With PBEsol, we obtain for monoclinic ordered Mg0.75Zn0.25GeO3 (C2) a volume of the unit cell (40 atoms) of 438.7 Å³.
Calculations on rhombohedral InGaAl3N5 (R3m) with PBEsol yield a unit cell volume (hexagonal axes) of 347.9 Å³ and a number of formula units Z of 3.
Calculations on Eu2Sr3Sn2As6 (Pbam) with PBE+U yield a conventional cell volume of 765.4 Å³ and a number of formula units Z of 2.
Calculations on rhombohedral NaLi2MoF6 (R3) with r²SCAN yield a unit-cell volume (hexagonal axes, 30 atoms) of 348.3 Å³ and a volume per atom of 11.61 Å³.
Calculations on rhombohedral Hg4SrZn3O8 (R-3m) with MACE-MPA-0+D3(BJ) (machine-learned potential) yield a volume of the unit cell (hexagonal axes, 48 atoms) of 728.5 Å³.
With r²SCAN, we obtain for monoclinic Ta2V4Ge3C3 (C2/c) a conventional cell volume (48 atoms) of 601.9 Å³.
Calculations on rhombohedral Sr3GdAl8 (R3m) with r2SCAN+rVV10 yield a volume of the conventional unit cell (hexagonal axes, Z = 3) of 806.8 Å³.
Calculations on IrNi (R-3m) with MACE-MPA-0 (machine-learned potential) yield a cell volume V (hexagonal axes, Z = 3) of 77.51 Å³.
Calculations on monoclinic Ag26W7O34 (P2) with HSE06 yield a unit cell volume (Z = 1) of 1050 Å³.
Calculations on PdNiGe (Amm2) with r²SCAN yield a volume of the unit cell (18 atoms) of 243.6 Å³ and a volume per atom of 13.53 Å³.
Calculations on GeTiO3 (R-3) with PBE yield a volume of the conventional unit cell (hexagonal axes) of 470.2 Å³ and a number of atoms in the cell of 30.
With r²SCAN, we obtain for HfTi2VN4 (P3m1) a unit cell volume (8 atoms) of 78.27 Å³.
With LDA, we obtain for rhombohedral KLaO2 (R-3m) a volume of the unit cell (hexagonal axes) of 210.6 Å³ and a number of atoms in the cell of 12.
With r²SCAN, we obtain for orthorhombic Ta6CN5 (Amm2) a volume of the unit cell of 275.5 Å³ and a number of atoms in the cell of 24.
Calculations on orthorhombic Ti2Zn3Si (Fmmm) with PBEsol yield a unit-cell volume (Z = 16) of 1398 Å³ and a volume per atom of 14.56 Å³.
With r²SCAN, we obtain for monoclinic Na2BH4 (P21/m) a cell volume of 197.4 Å³, a number of atoms in the cell of 14 and a volume per atom of 14.10 Å³.